Simulation summary

ordered FeAs$_{0.25}$P$_{0.75}$ [Pm, #6], (10-1) slab; RPBE; ΔE_H (RPBE) -0.34 eV